First-principles data

At the r²SCAN level, tetragonal TaMoCrC in P4/nmm shows a unit cell volume of 104.8 Å³ and a number of atoms in the cell of 8.
At the revTPSS level, cubic Ti4Rh4AsP3 in P-43m shows a unit cell volume of 189.3 Å³ and a number of formula units Z of 1.
At the r²SCAN level, tetragonal ZrFeGa5 in P4/mmm shows a unit cell volume (7 atoms) of 111.3 Å³ and a volume per atom of 15.89 Å³.
At the MACE-MPA-0 (machine-learned potential) level, CaPbSn2O6 in Amm2 shows a unit cell volume (20 atoms) of 280.0 Å³.
According to r²SCAN, tetragonal Pt2ZnGa in P4/mmm has a unit cell volume of 57.76 Å³ and a number of formula units Z of 1.
According to PBE+D4+SOC, cubic perovskite LAO has a unit cell volume of 54.18 Å³, a number of formula units Z of 1 and a volume per atom of 10.84 Å³.
At the r2SCAN+rVV10 level, monoclinic Rb3Ba2NpTe6 in C2/m shows a unit cell volume (Z = 2) of 1020 Å³.
According to HSE06, cubic CaHo2O4 in Fd-3m has a unit cell volume (56 atoms) of 869.7 Å³.
According to GGA-PBEsol, cubic LiCu3 in Pm-3m has a unit cell volume of 45.73 Å³ and a number of formula units Z of 1.
At the r2SCAN+rVV10 level, orthorhombic AgSn2Se3 in Immm shows a unit cell volume (12 atoms) of 288.1 Å³ and a volume per atom of 24.01 Å³.
At the PET-MAD-S 1.6 (machine-learned potential) level, orthorhombic WMoO5 in Pmma shows a unit cell volume of 167.8 Å³ and a number of atoms in the cell of 14.
According to r²SCAN, monoclinic Sr8Ca3 in C2/m has a unit cell volume of 1162 Å³, a number of atoms in the cell of 22 and a volume per atom of 52.84 Å³.
At the GGA-PBEsol level, orthorhombic GeSiO4 in C2221 shows a unit cell volume of 324.7 Å³ and a number of formula units Z of 4.
At the PET-MAD-S 1.6 (machine-learned potential) level, tetragonal Au3Cu in I4/mmm shows a unit cell volume (8 atoms) of 130.4 Å³.
According to PET-MAD-S 1.6 (machine-learned potential), rock salt potassium hydride has a unit cell volume (Z = 4) of 179.2 Å³.
At the rMS-RPBEl level, trigonal Sc3GeTe2 in P-3m1 shows a unit cell volume (Z = 1) of 146.5 Å³.